Crystal & Symmetry & System & expt. & Theory & Remark & Result \\
\hline
rhombohedral Ag$_{3}$MnSc$_{3}$S$_{8}$ & R-3m, #166 & - & - & r2SCAN & - & energy above the ground-state hull 54 meV atom⁻¹; cohesive energy per atom 4.41 eV per atom; density ρ 4.23 g/cm³ \\
stannite Cu2ZnGeS4 & I-42m & holes & - & HSE06+SOC & - & peak relaxation-time-normalized power factor at 300 K 12 ×10¹⁰ W/(m K² s); peak relaxation-time-normalized power factor at 600 K 41 ×10¹⁰ W/(m K² s); peak relaxation-time-normalized power factor at 900 K 74 ×10¹⁰ W/(m K² s) \\
Rh(111) on HfO2(210) (polar orthorhombic hafnia structure) & - & - & - & r2SCAN+rVV10 with HSE06 band edges & - & n-SBH 3.23 eV \\
monoclinic Cs$_{2}$Ce$_{2}$HfS$_{6}$ & C2/m, #12 & - & - & r2SCAN+rVV10 & - & energy above the ground-state hull 32 meV atom⁻¹; cohesive energy per atom 5.26 eV per atom; density ρ 4.39 g/cm³; ΔH$_{f}$ (incl. SOC) -2.025 eV per atom \\
rhombohedral HgZnSeS & R3m, #160 & electrons & - & r2SCAN+SOC & The undoped crystal's own electrons and holes change the coefficient by 10 μV/K or more up to 10¹⁸ per cm³ at 900 K, and the second set's often at heavier doping and lower temperature too. Those values hang on the gap, and on giving electrons and holes the same relaxation time. r2SCAN usually makes a gap too narrow. HSE06 gives these bands a gap of 1.18 eV & Seebeck coefficient (1e+18 cm⁻³ doping, 900 K) -285 μV/K; Seebeck coefficient (1e+19 cm⁻³ doping, 900 K) -157 μV/K \\
Ta4FeP & P4/mcc & - & - & MACE-MPA-0 (machine-learned potential) & - & formation enthalpy -0.43 eV per atom \\
scheelite strontium tungstate & - & - & refractive index = 1.8765 (scheelite, single crystal, at 808 nm, in the basal plane, minimum deviation prism) & PBEsol & - & lowest optical phonon frequency at Γ (imaginary shown as negative) 68.77 1/cm; average high-frequency dielectric constant 3.625; mean long-wavelength refractive index 1.904; birefringence (n$_{e}$ − n$_{o}$) 0.015 \\
Nb3C & P6322 & - & - & r2SCAN & - & rms Fermi velocity 3.40 10⁵ m/s \\
orthorhombic Sr$_{2}$CuSn$_{3}$ & Fmmm, #69 & - & - & r2SCAN & - & plasma energy 1.75 eV; rms electron group velocity at E$_{F}$ 4.33 ×10⁵ m/s; ρ·λ 73.0 ×10⁻¹⁶ Ω m²; ħω_p,min 1.33 eV; Drude plasma energy (maximum over directions) 1.92 eV; best-axis ρλ 58.0 ×10⁻¹⁶ Ω m² \\
monoclinic AgGeIrO$_{6}$ & C2/c, #15 & - & - & r2SCAN & - & largest sphere-integrated spin magnetic moment 0.83 μ_B \\
trigonal GeSi$_{10}$C$_{5}$ & P3m1, #156 & - & - & HSE06 & - & density of states N(E) averaged over approximately E$_{F}$ ± 0.4 eV 0.105 states/eV per atom \\
Y4CGe2 & I4/mmm & - & - & SevenNet-l3i5 (machine-learned potential) & - & formation enthalpy -0.68 eV per atom \\
orthorhombic InV$_{2}$O$_{5}$ & Cmcm, #63 & - & - & r2SCAN & - & μ_0M_s 0.36 T; spin polarization at the Fermi level 100 % \\
tetragonal Ti$_{2}$IrRhCo$_{2}$Al$_{2}$ & P-4m2, #115 & - & - & PBEsol+DMFT & - & highest long-lived on-site d-electron moment in the paramagnetic (PM) phase 0.671 μ_B; maximum instantaneous local moment of a d shell 1.551 μ_B; quasi-particle mass in units of the bare band mass 1.970 \\
rhombohedral Ba$_{4}$MgIn$_{2}$ & R-3m, #166 & - & - & r2SCAN & - & B$_{0}$ 18 GPa \\
orthorhombic SmOs$_{2}$B$_{2}$ & Fddd, #70 & - & - & r2SCAN & - & single-crystal elastic constant C44 45.1 GPa; single-crystal elastic constant C55 54.1 GPa; single-crystal elastic constant C66 98.6 GPa \\
orthorhombic SiS (silicon monosulfide) & Cmc2$_{1}$, #36 & holes & - & HSE06+SOC & - & peak relaxation-time-normalized power factor at 300 K 5.9 ×10¹⁰ W/(m K² s); peak relaxation-time-normalized power factor at 600 K 15 ×10¹⁰ W/(m K² s); peak relaxation-time-normalized power factor at 900 K 25 ×10¹⁰ W/(m K² s) \\
monoclinic Bi$_{2}$(SeO$_{3}$)$_{2}$(SeO$_{4}$) & C2/c, #15 & C$_\text{O}$, 8f site at (0.02, 0.23, 0.93), in equilibrium with the host's decomposition products & - & r2SCAN with HSE06 band edges & further charges may be stable & energy of defect formation with the Fermi level at the gap centre 6.17 eV \\
orthorhombic RbBiHgTe$_{3}$ & Cmcm, #63 & - & - & r2SCAN+rVV10 & - & shortest Hg–Te distance 2.81 Å; shortest Bi–Te distance 3.15 Å; shortest Rb–Te distance 3.68 Å \\
NiAs-type ScTe & P63/mmc & Sc 2p core level, reference: scandium, in space group 194 & - & r2SCAN & - & core-electron binding energy (CEBE) measured from the Fermi level 399.07 eV; ΔBE 0.77 eV; initial-state shift 1.14 eV; final-state contribution to the core-level shift -0.37 eV \\
Heusler Rh$_{2}$MnSi & - & - & - & r2SCAN & - & shear modulus of elasticity 73 GPa \\
tetragonal SrTe$_{3}$ & P4/mbm, #127 & - & - & HSE06 & doubtful: the cell's symmetry or starting geometry may have kept it from a lower structure & density ρ 6.017 g/cm³; average nearest-neighbor distance 3.139 Å; length of lattice vector a 7.918 Å; unit-cell parameter c 4.141 Å; mean first-shell distance at the Te site 3.006 Å \\
triclinic C$_{26}$H$_{22}$N$_{4}$O$_{2}$ & P-1, #2 & - & - & HSE06 & - & calculated direct band gap 2.84 eV; calculated SOC-corrected band gap 2.84 eV \\
monoclinic Bi$_{2}$MgO$_{4}$ & C2/m, #12 & V$_\text{O}$, atomic position 4i: 0.38, 0, 0.55 & - & HSE06 & further charges may be stable & (+2/0) CTL above the VBM 2.55 eV; (+2/0) CTL below the CBM 0.68 eV \\